DFT results

r2SCAN+rVV10 predicts that MgCd3Se4 [P-43m] has a lattice contribution to the thermal conductivity along a at 300 K (Boltzmann transport, r2SCAN functional) of 4.73 W/mK, a lattice thermal cond. κ_latt ∥ b (T = 300 K, r2SCAN, Boltzmann eq.) of 4.73 W/mK, a κL along c at 300 K (r2SCAN-BTE) of 4.73 W/mK, a r2SCAN BTE mean free path Λ50 at 50% thermal conductivity accumulation at 300 K of 100.6 nm, an average lattice thermal conductivity κL at 300 K without isotope scattering (Boltzmann transport equation, r2SCAN) of 4.80 W/mK and a four-phonon contribution to the total scattering rate of heat-carrying phonons at 300 K (BTE, r2SCAN) of 25.5 %.

r²SCAN predicts that orthorhombic Y2GaGe [Amm2] has an Y 4d orbital occupancy per atom of 2.0, a mean energy of the filled yttrium 4d states measured from the Fermi level of -1.84 eV, a Ga 4s orbital occupancy per atom of 1.1, a mean energy of the filled gallium 4s states measured from the Fermi level of -6.35 eV, a Ga 4p orbital occupancy per atom of 2.3 and a mean energy of the filled gallium 4p states measured from the Fermi level of -2.22 eV.

r2SCAN+U shifted to the HSE06 gap predicts that brownmillerite Ca2MnFeO5 has a direct absorption onset at α = 1 μm⁻¹ of 3.12 eV, a calculated absorption onset relative to the band gap of 0.33 eV, a direct absorption onset at α = 10 μm⁻¹ of 4.25 eV, an absorption coefficient at 589 nm from direct transitions of 0.00 per μm and an ideal solar cell efficiency for a 0.5 μm thick absorber with direct absorption only of 3.2 %.

r2SCAN with HSE06 band edges predicts that a Te interstitial in trigonal SrGeTeO6 [P312] (remark: further charges may be stable) has an unpaired electron number in the q = +4 state of 0.00, an unpaired electron number in the q = +3 state of 1, an unpaired electron number in the q = +2 state of 0.00, an unpaired electron number in the q = +1 state of 1 and an unpaired electron number in the q = 0 state of 0.00.

r²SCAN gives hexagonal Y2Ge [P-62m] an elastic shear modulus of 44 GPa and an E-modulus of 108 GPa.

r2SCAN+rVV10 predicts that monoclinic RbGdCl4 [P2/c] has a hole effective mass at 18° from [101] of 2.5 m_0, a b-axis hole effective mass of 4.2 m_0 and a hole effective mass at 17° from [10−1] of 6.8 m_0.

r2SCAN+rVV10 predicts that triclinic C12H8F3N3O [P-1] has a N 2p orbital occupancy per atom of 3.6, a N 2p-band center vs. VBM (occupied states) of -4.45 eV, a F 2p orbital occupancy per atom of 5.2 and a F 2p-band center vs. VBM (occupied states) of -5.79 eV.

PET-OMat-S (machine-learned potential) gives tetragonal Na2BaS2 [I4/mmm] a bulk modulus K of 35 GPa.

LDA gives tetragonal TiNiPd2 [P4/mmm] (under an applied pressure of 9 GPa) an atomic volume of 13 Å^3/atom.

r²SCAN gives triclinic NaLi2PdCl6 [P1] an atomic volume of 21 Å^3/atom.

PBEsol gives a neutral missing Cu atom (site 2 of 3) in tetragonal La2Cu4AlSn3 [P-4m2] (30-atom host supercell, chemical potentials taken from the elemental phases) a formation enthalpy of 0.7 eV.

r²SCAN gives cubic AgBC4N4 (silver tetracyanoborate) [P-43m] an energy above the convex hull of 585 meV atom⁻¹, a cohesive energy (E_coh) of 5.56 eV/atom and a calculated density of 1.95 g/cc. In experiments on it, the density is 1.964 g/cm³ (cubic, X-ray density).

PBEsol predicts that trigonal Y3PSe2 [P-3m1] has a DOS within ~0.2 eV of EF of 0.403 states/eV per atom, an isotropic shear modulus μ (Hill approximation) of 49.79 GPa, an aggregate Young's modulus Y (VRH) of 125.5 GPa, a C11 of 152.5 GPa, a C12 of 44.74 GPa and a C13 of 66.76 GPa.

rev-vdW-DF2 gives rhombohedral TlPm2I2 [R-3m] an atomic volume of 35 Å^3/atom.

HSE06 + SOC gives hole-type charge carriers in monoclinic Sr2InF7 [P21/c] (remark: The holes are so heavy that they may hop rather than move in bands, which the calculation assumes) a Seebeck coefficient α for a doping density of 1e+18/cm³ at 300 K of 823 uV/K, a Seebeck coefficient α for a doping density of 1e+19/cm³ at 300 K of 624 uV/K, a Seebeck coefficient α for a doping density of 1e+20/cm³ at 300 K of 426 uV/K and a Seebeck coefficient α for a doping density of 1e+21/cm³ at 300 K of 229 uV/K.

r²SCAN predicts that tetragonal Cu4TiTe4 [I-42m] (under an applied pressure of 4 GPa) has an atomic volume of 22 Å^3/atom.

r2SCAN shifted to the HSE06 gap predicts that trigonal SrAgAlF6 [P-31c] has a refractive index at 589 nm (E ⊥ c) of 1.47 and a refractive index at 589 nm for light polarized along c of 1.45.

PBEsol predicts that tetragonal RhPt5 [P4/mmm] has a C33 of 377.9 GPa, a C44 of 93.96 GPa, a Poisson's ratio (Hill) of 0.366, a vL (polycrystal) of 4.473 km s⁻¹, a polycrystalline transverse sound velocity of 2.056 km s⁻¹ and a Debye temperature (elastic) of 281.0 K.

r²SCAN predicts that MgRuSn4 [I4/mcm] has a Ru 4d projected DOS at the Fermi level (states/eV per Ru atom) of 0.49, a Sn 5s projected DOS at the Fermi level (states/eV per Sn atom) of 0.076 and a Sn 5p projected DOS at the Fermi level (states/eV per Sn atom) of 0.12.

r2SCAN+rVV10 gives the HoHg(100) (Pm-3m)/CdSe(11-20) (P63mc) interface (remark: this method failed a lab check: work of separation) an interface separation energy of 2.19 J m-2.

r²SCAN gives hexagonal Rh3GaB [P63/mmc] a Rh 4d orbital occupancy per atom of 8.3, a mean energy of the filled rhodium 4d states measured from the Fermi level of -2.91 eV, a Ga 4s orbital occupancy per atom of 1.2, a mean energy of the filled gallium 4s states measured from the Fermi level of -7.27 eV, a Ga 4p orbital occupancy per atom of 2.0 and a mean energy of the filled gallium 4p states measured from the Fermi level of -3.77 eV.

r²SCAN predicts that rhombohedral Ba(PF6)Cl [R3m] has an energy above the convex hull of 5 meV atom⁻¹, a cohesive energy (E_coh) of 4.43 eV/atom and a calculated density of 3.26 g/cc.

r2SCAN+U predicts that orthorhombic UMoO5 [Pcca] has an E_form of -2.8 eV/atom.

r2SCAN + SOC gives holes in C14H18CdO12S2 [P-1] (remark: The holes are so heavy that they may hop rather than move in bands, which the calculation assumes) a Seebeck coefficient α for a doping density of 1e+18/cm³ at 600 K of 744 uV/K, a Seebeck coefficient α for a doping density of 1e+19/cm³ at 600 K of 546 uV/K, a Seebeck coefficient α for a doping density of 1e+20/cm³ at 600 K of 348 uV/K and a Seebeck coefficient α for a doping density of 1e+21/cm³ at 600 K of 151 uV/K.

r2SCAN+rVV10 predicts that tetragonal KPdPS4 [P42/mnm] (300 K) has a κL along a of 1.5 W/mK, a κph ∥ b of 1.5 W/mK and a c-axis phonon thermal conductivity kph of 0.37 W/mK.

r2SCAN with HSE06 band edges predicts that a Cl-on-S substitution in hexagonal KNbS2 [P63/mmc] has an ε(0/+1) − Ev of 0.79 eV and an Ec − ε(0/+1) of 0.49 eV.

HSE06 predicts that monoclinic C3H10NBr [P21/m] has a calculated bandgap energy of 6.4 eV.

MS1 predicts that tetragonal Hf4TaSb4 [I4/m] (remark: doubtful: it includes the strain energy of another functional's geometry) has an E_form of -0.4 eV/atom.

r²SCAN gives monoclinic ZnMnGa4S8 [C2] (300 K) a κL along a of 9.7 W/mK, a κph ∥ b of 14 W/mK and a c-axis phonon thermal conductivity kph of 8.9 W/mK.

r²SCAN predicts that monoclinic YPd2In2 [P21/m] has a 450 nm reflectance of 48 %, a 550 nm reflectance of 49 %, a 633 nm reflectance of 52 % and a 650 nm reflectance of 54 %.

PBEsol gives CsKNaSb [P-3m1] (-4.5% uniaxial strain along [11-20], other dimensions held) a lowest optical-branch frequency at the BZ center (negative for an imaginary mode) of 36.75 cm^-1.

GW (G₀W₀@r2SCAN) gives trigonal Ag2GaAlO4 [P-3m1] a calculated minimum direct energy gap of 4.01 eV, a QP renormalization factor Z_VBM of 0.76, a quasiparticle residue at the bottom of the conduction band of 0.79, a calculated fundamental gap including spin–orbit effects of 2.48 eV and a calculated Eg^dir (with SOC) of 4.00 eV.